{"compound": "Ca3PdPt8", "space_group": "#160", "method": "r²SCAN", "ω_p [eV]": 4.06, "root-mean-square Fermi velocity [×10⁵ m/s]": 5.17, "ρ·λ [×10⁻¹⁶ Ω m²]": 17.0, "ħω_p,min [eV]": 4.00, "ω_p,max [eV]": 4.08, "best-axis ρλ [×10⁻¹⁶ Ω m²]": 16.6}
{"compound": "MgZnAl", "space_group": "#189", "method": "r²SCAN", "ω_p [eV]": 6.76, "root-mean-square Fermi velocity [×10⁵ m/s]": 9.90, "ρ·λ [×10⁻¹⁶ Ω m²]": 11.2, "ħω_p,min [eV]": 6.59, "ω_p,max [eV]": 7.09, "best-axis ρλ [×10⁻¹⁶ Ω m²]": 10.9}
{"compound": "Mg6RhIr", "space_group": "Pmm2", "method": "r²SCAN", "ω_p [eV]": 4.81, "root-mean-square Fermi velocity [×10⁵ m/s]": 6.22, "ρ·λ [×10⁻¹⁶ Ω m²]": 14.1, "ħω_p,min [eV]": 4.37, "ω_p,max [eV]": 5.54, "best-axis ρλ [×10⁻¹⁶ Ω m²]": 10.7}
{"compound": "BaSr3Pt2", "space_group": "#12", "method": "r2SCAN+rVV10", "ω_p [eV]": 2.37, "root-mean-square Fermi velocity [×10⁵ m/s]": 4.63, "ρ·λ [×10⁻¹⁶ Ω m²]": 42.7, "ħω_p,min [eV]": 2.20, "ω_p,max [eV]": 2.56, "best-axis ρλ [×10⁻¹⁶ Ω m²]": 38.8}
{"compound": "CoSi4", "space_group": "I4/mmm", "method": "r²SCAN", "ω_p [eV]": 5.39, "root-mean-square Fermi velocity [×10⁵ m/s]": 8.48, "ρ·λ [×10⁻¹⁶ Ω m²]": 15.6, "ħω_p,min [eV]": 3.48, "ω_p,max [eV]": 6.12, "best-axis ρλ [×10⁻¹⁶ Ω m²]": 12.7}
{"compound": "Sc4Ru3Ge", "space_group": "#166", "method": "r²SCAN", "ω_p [eV]": 3.94, "root-mean-square Fermi velocity [×10⁵ m/s]": 4.80, "ρ·λ [×10⁻¹⁶ Ω m²]": 16.0, "ħω_p,min [eV]": 3.68, "ω_p,max [eV]": 4.06, "best-axis ρλ [×10⁻¹⁶ Ω m²]": 15.1}
{"compound": "RuCl2F5", "space_group": "P-1", "method": "r2SCAN+rVV10", "ω_p [eV]": 0.64, "root-mean-square Fermi velocity [×10⁵ m/s]": 1.04, "ρ·λ [×10⁻¹⁶ Ω m²]": 144, "ħω_p,min [eV]": 0.09, "ω_p,max [eV]": 1.07, "best-axis ρλ [×10⁻¹⁶ Ω m²]": 52.7}
{"compound": "Ta2Nb2C3", "space_group": "#12", "method": "r²SCAN", "ω_p [eV]": 4.37, "root-mean-square Fermi velocity [×10⁵ m/s]": 4.87, "ρ·λ [×10⁻¹⁶ Ω m²]": 13.3, "ħω_p,min [eV]": 3.91, "ω_p,max [eV]": 4.75, "best-axis ρλ [×10⁻¹⁶ Ω m²]": 11.8}
{"compound": "La2ThRe2N6", "space_group": "#139", "method": "r²SCAN", "ω_p [eV]": 4.65, "root-mean-square Fermi velocity [×10⁵ m/s]": 7.01, "ρ·λ [×10⁻¹⁶ Ω m²]": 16.3, "ħω_p,min [eV]": 1.12, "ω_p,max [eV]": 5.64, "best-axis ρλ [×10⁻¹⁶ Ω m²]": 11.1}
{"compound": "La2SiP4", "space_group": "#11", "method": "r²SCAN", "ω_p [eV]": 3.43, "root-mean-square Fermi velocity [×10⁵ m/s]": 8.28, "ρ·λ [×10⁻¹⁶ Ω m²]": 37.6, "ħω_p,min [eV]": 0.25, "ω_p,max [eV]": 5.92, "best-axis ρλ [×10⁻¹⁶ Ω m²]": 12.7}
{"compound": "NbVAl2", "space_group": "I4/mmm", "method": "r²SCAN", "ω_p [eV]": 4.27, "root-mean-square Fermi velocity [×10⁵ m/s]": 4.94, "ρ·λ [×10⁻¹⁶ Ω m²]": 14.3, "ħω_p,min [eV]": 3.31, "ω_p,max [eV]": 5.73, "best-axis ρλ [×10⁻¹⁶ Ω m²]": 8.93}
{"compound": "ScAg2In", "space_group": "Fm-3m", "method": "r²SCAN", "ω_p [eV]": 4.74, "root-mean-square Fermi velocity [×10⁵ m/s]": 6.48, "ρ·λ [×10⁻¹⁶ Ω m²]": 15.2}
{"compound": "Ag3Sb", "space_group": "#25", "method": "r²SCAN", "ω_p [eV]": 6.15, "root-mean-square Fermi velocity [×10⁵ m/s]": 10.2, "ρ·λ [×10⁻¹⁶ Ω m²]": 13.8, "ħω_p,min [eV]": 5.47, "ω_p,max [eV]": 6.76, "best-axis ρλ [×10⁻¹⁶ Ω m²]": 11.6}
{"compound": "Nb2PtS5", "space_group": "#12", "method": "r²SCAN", "ω_p [eV]": 0.52, "root-mean-square Fermi velocity [×10⁵ m/s]": 1.30, "ρ·λ [×10⁻¹⁶ Ω m²]": 287, "ħω_p,min [eV]": 0.33, "ω_p,max [eV]": 0.66, "best-axis ρλ [×10⁻¹⁶ Ω m²]": 230}
{"compound": "Mg2Ga5Al", "space_group": "Pbam", "method": "r²SCAN", "ω_p [eV]": 8.15, "root-mean-square Fermi velocity [×10⁵ m/s]": 11.8, "ρ·λ [×10⁻¹⁶ Ω m²]": 9.28, "ħω_p,min [eV]": 7.74, "ω_p,max [eV]": 8.43, "best-axis ρλ [×10⁻¹⁶ Ω m²]": 8.79}
{"compound": "lanthanum ditelluride", "space_group": "#28", "method": "r2SCAN+rVV10", "ω_p [eV]": 1.16, "root-mean-square Fermi velocity [×10⁵ m/s]": 4.15, "ρ·λ [×10⁻¹⁶ Ω m²]": 174, "ħω_p,min [eV]": 0.37, "ω_p,max [eV]": 1.60, "best-axis ρλ [×10⁻¹⁶ Ω m²]": 99.8}
{"compound": "AcIrZn", "space_group": "#194", "method": "r²SCAN", "ω_p [eV]": 4.08, "root-mean-square Fermi velocity [×10⁵ m/s]": 5.06, "ρ·λ [×10⁻¹⁶ Ω m²]": 18.0, "ħω_p,min [eV]": 3.97, "ω_p,max [eV]": 4.28, "best-axis ρλ [×10⁻¹⁶ Ω m²]": 17.5}
{"compound": "Rb2KCu2Cl7", "space_group": "#139", "method": "r2SCAN+U+rVV10", "ω_p [eV]": 1.79, "root-mean-square Fermi velocity [×10⁵ m/s]": 4.56, "ρ·λ [×10⁻¹⁶ Ω m²]": 73.7, "ħω_p,min [eV]": 0.03, "ω_p,max [eV]": 2.19, "best-axis ρλ [×10⁻¹⁶ Ω m²]": 49.1}
{"compound": "Ti2AlC", "space_group": "#166", "method": "r²SCAN", "ω_p [eV]": 3.72, "root-mean-square Fermi velocity [×10⁵ m/s]": 4.91, "ρ·λ [×10⁻¹⁶ Ω m²]": 17.6, "ħω_p,min [eV]": 1.96, "ω_p,max [eV]": 4.34, "best-axis ρλ [×10⁻¹⁶ Ω m²]": 12.9}
{"compound": "Sr6Pd2Au", "space_group": "#162", "method": "r²SCAN", "ω_p [eV]": 2.16, "root-mean-square Fermi velocity [×10⁵ m/s]": 3.46, "ρ·λ [×10⁻¹⁶ Ω m²]": 39.8, "ħω_p,min [eV]": 1.90, "ω_p,max [eV]": 2.27, "best-axis ρλ [×10⁻¹⁶ Ω m²]": 37.8}
{"compound": "Lu2Pd2Pb", "space_group": "#127", "method": "r²SCAN", "ω_p [eV]": 4.65, "root-mean-square Fermi velocity [×10⁵ m/s]": 5.99, "ρ·λ [×10⁻¹⁶ Ω m²]": 14.9, "ħω_p,min [eV]": 3.90, "ω_p,max [eV]": 5.87, "best-axis ρλ [×10⁻¹⁶ Ω m²]": 10.9}
{"compound": "AgBiSe3", "space_group": "#63", "method": "r2SCAN+rVV10", "ω_p [eV]": 0.93, "root-mean-square Fermi velocity [×10⁵ m/s]": 3.54, "ρ·λ [×10⁻¹⁶ Ω m²]": 230, "ħω_p,min [eV]": 0.64, "ω_p,max [eV]": 1.14, "best-axis ρλ [×10⁻¹⁶ Ω m²]": 156}
{"compound": "MgRh4Zn2In", "space_group": "#123", "method": "r²SCAN", "ω_p [eV]": 6.16, "root-mean-square Fermi velocity [×10⁵ m/s]": 7.26, "ρ·λ [×10⁻¹⁶ Ω m²]": 9.78, "ħω_p,min [eV]": 6.13, "ω_p,max [eV]": 6.23, "best-axis ρλ [×10⁻¹⁶ Ω m²]": 9.71}
{"compound": "BaPd2Sb2", "space_group": "I4/mmm", "method": "r2SCAN+rVV10", "ω_p [eV]": 4.99, "root-mean-square Fermi velocity [×10⁵ m/s]": 7.80, "ρ·λ [×10⁻¹⁶ Ω m²]": 15.8, "ħω_p,min [eV]": 4.54, "ω_p,max [eV]": 5.79, "best-axis ρλ [×10⁻¹⁶ Ω m²]": 13.0}
{"compound": "MoMnRuAl", "space_group": "#216", "method": "r²SCAN", "ω_p [eV]": 2.82, "root-mean-square Fermi velocity [×10⁵ m/s]": 2.78, "ρ·λ [×10⁻¹⁶ Ω m²]": 19.5}
{"compound": "Tl8Po3", "space_group": "C2/m", "method": "r2SCAN+rVV10", "ω_p [eV]": 2.73, "root-mean-square Fermi velocity [×10⁵ m/s]": 6.12, "ρ·λ [×10⁻¹⁶ Ω m²]": 42.3, "ħω_p,min [eV]": 2.06, "ω_p,max [eV]": 3.17, "best-axis ρλ [×10⁻¹⁶ Ω m²]": 32.3}
{"compound": "EuOBr", "space_group": "P4/nmm", "method": "r2SCAN+rVV10", "ω_p [eV]": 0.40, "root-mean-square Fermi velocity [×10⁵ m/s]": 0.77, "ρ·λ [×10⁻¹⁶ Ω m²]": 261, "ħω_p,min [eV]": 0.14, "ω_p,max [eV]": 0.49, "best-axis ρλ [×10⁻¹⁶ Ω m²]": 181}
{"compound": "Sc5P3", "space_group": "#193", "method": "r²SCAN", "ω_p [eV]": 2.41, "root-mean-square Fermi velocity [×10⁵ m/s]": 2.44, "ρ·λ [×10⁻¹⁶ Ω m²]": 22.8, "ħω_p,min [eV]": 2.09, "ω_p,max [eV]": 2.94, "best-axis ρλ [×10⁻¹⁶ Ω m²]": 16.6}
{"compound": "Ba2RhZn3Ge4", "space_group": "#115", "method": "r²SCAN", "ω_p [eV]": 4.30, "root-mean-square Fermi velocity [×10⁵ m/s]": 5.02, "ρ·λ [×10⁻¹⁶ Ω m²]": 16.3, "ħω_p,min [eV]": 2.49, "ω_p,max [eV]": 4.96, "best-axis ρλ [×10⁻¹⁶ Ω m²]": 12.6}
{"compound": "LaRh2P2", "space_group": "#129", "method": "r²SCAN", "ω_p [eV]": 3.24, "root-mean-square Fermi velocity [×10⁵ m/s]": 3.67, "ρ·λ [×10⁻¹⁶ Ω m²]": 19.0, "ħω_p,min [eV]": 2.12, "ω_p,max [eV]": 3.68, "best-axis ρλ [×10⁻¹⁶ Ω m²]": 15.2}
{"compound": "Ni2PtSi", "space_group": "#69", "method": "r²SCAN", "ω_p [eV]": 1.76, "root-mean-square Fermi velocity [×10⁵ m/s]": 2.22, "ρ·λ [×10⁻¹⁶ Ω m²]": 38.3, "ħω_p,min [eV]": 1.53, "ω_p,max [eV]": 1.86, "best-axis ρλ [×10⁻¹⁶ Ω m²]": 32.4}
{"compound": "Y2PdZn3Al4", "space_group": "#115", "method": "r²SCAN", "ω_p [eV]": 5.03, "root-mean-square Fermi velocity [×10⁵ m/s]": 6.68, "ρ·λ [×10⁻¹⁶ Ω m²]": 14.0, "ħω_p,min [eV]": 4.92, "ω_p,max [eV]": 5.09, "best-axis ρλ [×10⁻¹⁶ Ω m²]": 13.7}